Computed values

Within r2SCAN with HSE06 band edges, interstitial H in Bi3InMo2O12 (C2/c) (in the growth that favours it most) is found to have a formation energy at the VBM for charge state +1 of -1.78 eV, a formation energy at the VBM for charge state 0 of 1.21 eV and a formation energy at the VBM for charge state -1 of 4.97 eV.

Within r2SCAN meta-GGA, CaNiGe₂ (Cmcm) is found to have a mean E_vac for a set of vacancies of 1.39 eV.

Ca2LaRh2 (Immm) was studied in r2SCAN meta-GGA (remark: metallic, and in good metals electrons carry most of the heat), where its bulk/shear modulus ratio equals 2.69, its longitudinal sound velocity equals 3.72 km s⁻¹, its transverse wave speed c_T equals 1.86 km s⁻¹, its average acoustic velocity equals 2.08 km s⁻¹, its Debye characteristic temperature equals 213 K and its lower limit of lattice thermal conductivity equals 0.49 W/mK.

RuSb (101) (Pnma) was studied in r2SCAN meta-GGA, where its workfunction equals 4.7 eV.

PdSnF₆ (R-3) (biaxially strained by -0.75% in the (0001) plane) was studied in PET-MAD-S 1.6 (machine-learned potential) (remark: without LO-TO splitting), where its highest Γ-point phonon frequency equals 529 cm⁻¹.

BaMgPF (P4/nmm) was studied in r2SCAN meta-GGA, where its atomic volume equals 22 Å³/atom.

Within r2SCAN meta-GGA, LiMgMoN₃ (Cc) is found to have a crystallographic density D_x of 3.71 g cm⁻³, an E_hull (compound itself excluded from the hull) of 105 meV per atom and a cohesive energy (E_coh) of 4.69 eV atom⁻¹.

Within DFT-LDA, V3Ag (Cmmm) (remark: without LO-TO splitting) is found to have a highest Γ-point phonon frequency of 275 cm⁻¹.

Within r2SCAN+rVV10, InPSe₂S₂ (P1) (at a temperature of 600 K) is found to have a phonon thermal conductivity along the a axis of 1.2 W/mK, a lattice contribution to the b-axis thermal conductivity of 1.2 W/mK and a lattice thermal conductivity κ_l in the c direction of 1.5 W/mK.

chalcopyrite CdSiAs2 (I-42d) was studied in r2SCAN meta-GGA (remark: signs depend on the cell's orientation), where its piezoelectric stress constant (e14) equals 0.14 C/m2 and its piezoelectric stress constant (e36) equals -0.11 C/m2.

MnNb3Te6 (P6322) was studied in r2SCAN+rVV10, where its number of 5p electrons per tellurium atom in filled states equals 4.3 and its band center ε_5p − E_F of occupied Te states equals -3.27 eV.

TaNbN₂ (Imm2) was studied in HSE06@PBE, where its calculated lowest direct bandgap equals 1.228 eV.